First-principles data

According to DFT-r2SCAN, AuBaSF in Cmme, #67 has a vibrational entropy (50 K) of 26.8 J/(mol K), a vibrational entropy (100 K) of 62.8 J/(mol K), a vibrational entropy (200 K) of 116.8 J/(mol K), a vibrational entropy (298 K) of 153.2 J/(mol K), a vibrational entropy (600 K) of 220.8 J/(mol K) and a vibrational entropy (1000 K) of 271.2 J/(mol K).
According to PBEsol+DMFT, AlRh2Mg in Fm-3m, #225 has an electronic heat capacity coefficient γ of 2.836 mJ/(mol K²).